DFT results

r²SCAN run on Nb4Sn3 [I-43d] finished: unit-cell volume (Z = 4) = 569.0 Å³
r²SCAN run on CaFe6Al6 [Immm] finished: unit-cell volume = 369.5 Å³, number of atoms in the cell = 26
r2SCANh run on RuP8 [C2/m] finished: unit-cell volume (18 atoms) = 317.7 Å³
PBEsol run on Sc3Ru2Ni [P4/mmm] finished: unit-cell volume (6 atoms) = 94.00 Å³, volume per atom = 15.67 Å³
PET-OMat-S+D3(BJ) (machine-learned potential) run on Sc4InAl2N7 [R3m] finished: unit-cell volume (hexagonal axes, 42 atoms) = 444.1 Å³
BLYP run on CsSnI3 (cesium tin iodide) [Pnma] (remark: it relaxed far from the starting structure) finished: unit-cell volume (20 atoms) = 1058 Å³, volume per atom = 52.88 Å³
rSCAN run on RbMgP [P4/nmm] finished: unit-cell volume (Z = 2) = 160.1 Å³
B3LYP run on Cu2CaSiTe4 [I-42m] finished: unit-cell volume (Z = 2) = 504.3 Å³
r2SCAN+rVV10 run on PbIn2NpCl8 [P2/m] finished: unit-cell volume (Z = 1) = 374.2 Å³
r²SCAN run on ordered K0.5Na0.5ZnP [P-3m1] finished: unit-cell volume = 131.1 Å³, number of atoms in the cell = 6
r2SCAN+D4 run on BiInSb2Se6 [Cm] finished: unit-cell volume = 551.9 Å³, number of formula units Z = 2, volume per atom = 27.59 Å³
PBE+D3(BJ) run on 3R-niobium diselenide finished: unit-cell volume (hexagonal axes, Z = 3) = 187.7 Å³
rev-vdW-DF2 run on SrPd2P2 [I4/mmm] finished: unit-cell volume = 178.7 Å³, number of atoms in the cell = 10
TPSS run on wurtzite aluminum antimonide finished: unit-cell volume = 119.6 Å³, number of formula units Z = 2
PBE run on Tl4AgInH8 [Cmmm] finished: unit-cell volume = 537.6 Å³, number of atoms in the cell = 28
PBEsol run on Ti2Ge5C7 [R3m] finished: unit-cell volume (hexagonal axes, Z = 3) = 513.4 Å³